First-principles data

compound & symmetry & system & functional & remark & result \\
\hline
delafossite AgLuO$_2$ & - & holes & r²SCAN+SOC & - & Seebeck coefficient α for a doping density of 1e+18/cm³ at 600 K 766 μV/K; Seebeck coefficient α for a doping density of 1e+19/cm³ at 600 K 568 μV/K; Seebeck coefficient α for a doping density of 1e+20/cm³ at 600 K 370 μV/K; Seebeck coefficient α for a doping density of 1e+21/cm³ at 600 K 184 μV/K \\
La3TaO7 & Cmmm & electrons & HSE06+SOC & - & Seebeck coefficient α for a doping density of 1e+18/cm³ at 600 K -666 μV/K; Seebeck coefficient α for a doping density of 1e+19/cm³ at 600 K -468 μV/K; Seebeck coefficient α for a doping density of 1e+20/cm³ at 600 K -272 μV/K; Seebeck coefficient α for a doping density of 1e+21/cm³ at 600 K -94 μV/K \\
kesterite-type CZGeS & - & holes & r²SCAN+SOC & The undoped crystal's own electrons and holes change the coefficient by 10 μV/K or more up to 10¹⁸ per cm³ at 900 K, and the second set's often at heavier doping and lower temperature too. Those values hang on the gap, and on giving electrons and holes the same relaxation time. r2SCAN usually makes a gap too narrow. HSE06 gives these bands a gap of 1.91 eV & Seebeck coefficient α for a doping density of 1e+18/cm³ at 600 K 696 μV/K; Seebeck coefficient α for a doping density of 1e+19/cm³ at 600 K 499 μV/K; Seebeck coefficient α for a doping density of 1e+20/cm³ at 600 K 307 μV/K; Seebeck coefficient α for a doping density of 1e+21/cm³ at 600 K 141 μV/K \\
La$_2$SiO$_4$CN$_2$ & P-1, #2 & holes & HSE06+SOC & - & Seebeck coefficient α for a doping density of 1e+18/cm³ at 600 K 698 μV/K; Seebeck coefficient α for a doping density of 1e+19/cm³ at 600 K 499 μV/K; Seebeck coefficient α for a doping density of 1e+20/cm³ at 600 K 302 μV/K; Seebeck coefficient α for a doping density of 1e+21/cm³ at 600 K 115 μV/K \\
Ag2SnSeS2 & Cmc21 & holes & r²SCAN+SOC & The undoped crystal's own electrons and holes change the coefficient by 10 μV/K or more up to 10¹⁹ per cm³ at 600 K and up to 10²⁰ at 900 K, and the second set's often at heavier doping and lower temperature too. Those values, of which some even have their sign reversed, hang on the gap, and on giving electrons and holes the same relaxation time. r2SCAN usually makes a gap too narrow. HSE06 gives these bands a gap of 1.04 eV & Seebeck coefficient α for a doping density of 1e+18/cm³ at 600 K 45 μV/K; Seebeck coefficient α for a doping density of 1e+19/cm³ at 600 K 501 μV/K; Seebeck coefficient α for a doping density of 1e+20/cm³ at 600 K 324 μV/K; Seebeck coefficient α for a doping density of 1e+21/cm³ at 600 K 139 μV/K \\
Bi$_2$Ge$_3$Te$_6$ & R3m, #160 & free carriers (electrons) & HSE06+SOC & - & Seebeck coefficient α for a doping density of 1e+18/cm³ at 600 K -20 μV/K; Seebeck coefficient α for a doping density of 1e+19/cm³ at 600 K -25 μV/K; Seebeck coefficient α for a doping density of 1e+20/cm³ at 600 K -65 μV/K; Seebeck coefficient α for a doping density of 1e+21/cm³ at 600 K -60 μV/K \\
α-zirconium nitride iodide & - & free carriers (electrons) & HSE06+SOC & - & Seebeck coefficient α for a doping density of 1e+18/cm³ at 600 K -534 μV/K; Seebeck coefficient α for a doping density of 1e+19/cm³ at 600 K -336 μV/K; Seebeck coefficient α for a doping density of 1e+20/cm³ at 600 K -140 μV/K \\
AuSrBaSb & F-43m, #216 & holes & r²SCAN+SOC & The undoped crystal's own electrons and holes change the coefficient by 10 μV/K or more up to 10¹⁹ per cm³ at 900 K, and the second set's often at heavier doping and lower temperature too. Those values hang on the gap, and on giving electrons and holes the same relaxation time. r2SCAN usually makes a gap too narrow. HSE06 gives these bands a gap of 0.85 eV & Seebeck coefficient α for a doping density of 1e+18/cm³ at 600 K 629 μV/K; Seebeck coefficient α for a doping density of 1e+19/cm³ at 600 K 438 μV/K; Seebeck coefficient α for a doping density of 1e+20/cm³ at 600 K 250 μV/K; Seebeck coefficient α for a doping density of 1e+21/cm³ at 600 K 104 μV/K \\
Na2SO4 & Cmcm & electrons & r²SCAN+SOC & - & Seebeck coefficient α for a doping density of 1e+18/cm³ at 600 K -500 μV/K; Seebeck coefficient α for a doping density of 1e+19/cm³ at 600 K -305 μV/K; Seebeck coefficient α for a doping density of 1e+20/cm³ at 600 K -129 μV/K \\
thorium nitride iodide & P4/nmm, #129 & holes & r²SCAN+SOC & - & Seebeck coefficient α for a doping density of 1e+18/cm³ at 600 K 596 μV/K; Seebeck coefficient α for a doping density of 1e+19/cm³ at 600 K 401 μV/K; Seebeck coefficient α for a doping density of 1e+20/cm³ at 600 K 237 μV/K; Seebeck coefficient α for a doping density of 1e+21/cm³ at 600 K 157 μV/K \\
HoVO4 & I41/amd & electrons & DFT-HSE06 & - & Seebeck coefficient α for a doping density of 1e+18/cm³ at 600 K -599 μV/K; Seebeck coefficient α for a doping density of 1e+19/cm³ at 600 K -401 μV/K; Seebeck coefficient α for a doping density of 1e+20/cm³ at 600 K -211 μV/K; Seebeck coefficient α for a doping density of 1e+21/cm³ at 600 K -69 μV/K \\
AlIn$_3$P$_4$ & P-43m, #215 & holes & HSE06+SOC & - & Seebeck coefficient α for a doping density of 1e+18/cm³ at 600 K 658 μV/K; Seebeck coefficient α for a doping density of 1e+19/cm³ at 600 K 460 μV/K; Seebeck coefficient α for a doping density of 1e+20/cm³ at 600 K 268 μV/K; Seebeck coefficient α for a doping density of 1e+21/cm³ at 600 K 101 μV/K \\